DFT results

Task: estimate the WC result for the (100) facet of tetragonal Co3 Ti1 [#139] (film thickness 7.1 Å) (remark: doubtful: it includes the strain energy of another functional's geometry).
Answer: surface energy 3.01 J/m²

Task: estimate the PET-OMat-S (machine-learned potential) result for tetragonal Cl6 Cs2 K1 Tb1 [#123] (ordered P4/mmm structure with 67% unlike-atom pairs).
Answer: volume 36.8 A^3/atom

Q: What does r2SCAN give for La3NbO7 [Pnma] (at 300 K)?
A: The median MFP of heat-carrying phonons is 4.8 nm, the median vg (heat carriers) is 2.5 km/s and the median τ of heat-carrying phonons is 2.3 ps.

Q: What does OFR2 give for Ga1 Sb1?
A: The elastic stiffness constant C33 is 94.1 GPa, the elastic stiffness constant C44 is 42.4 GPa and the elastic stiffness constant C66 is 42.4 GPa.
When it is measured, the C44 is 43.3 GPa (cubic, 298 K).

Q: What does r2SCAN give for orthorhombic C3 Cr1 Sc2 [#55]?
A: The 3d-projected local density of states at the Fermi level per eV per scandium atom is 0.34, the 3d-projected local density of states at the Fermi level per eV per chromium atom is 0.89 and the 2p-projected local density of states at the Fermi level per eV per carbon atom is 0.12.

Task: estimate the r2SCAN+U result for orthorhombic Ba1 Fe2 Nd1 O5 [#51].
Answer: splitting between the top valence band and the next same-spin band 0.00 eV

Task: estimate the r2SCAN+rVV10 result for monoclinic Br2 Ce1 I4 Rb2 [#12].
Answer: energy above the convex hull 48 meV/atom, cohesive energy 3.28 eV per atom, crystal density 4.42 g/cc and ΔEf with SOC -1.637 eV per atom

Task: estimate the r2SCAN result for orthorhombic Gd1 Re4 Si2 [#58].
Answer: formation energy from the elements -0.50 eV per atom

Task: estimate the r2SCAN+rVV10 shifted to the HSE06 gap result for monoclinic Cl8 Pt1 S2 [#14].
Answer: photon energy at which the direct absorption coefficient reaches 1 μm⁻¹ 3.01 eV, calculated absorption onset relative to the band gap 0.04 eV, photon energy at which the direct absorption coefficient reaches 10 μm⁻¹ 3.11 eV, 589 nm absorption coefficient due to k-conserving transitions 0.00 per μm and η_max of an ideal 0.5 μm thick solar cell (direct transitions only) 4.4 %

Task: estimate the r2SCAN+rVV10 result for R-3m RbLuSe2(10-14) on F-43m InP(110).
Answer: separation work 0.64 J/m², shortest interatomic distance across the interface 2.72 angstrom and interface dipole potential step ΔV -1.08 eV

Task: estimate the r2SCAN result for Y2Pt2Zn15 [R-3m].
Answer: Vzz at the Y nucleus -3.19 ×10²¹ V/m² and η of the EFG at Y 0.00

Q: What does rSCAN give for tetragonal Cd1 Ga3 [#123]?
A: The D(E) averaged from about 0.2 eV below to about 0.2 eV above EF is 0.339 states/eV per atom and the Fermi velocity averaged over the Fermi surface is 14.17 10⁵ m/s.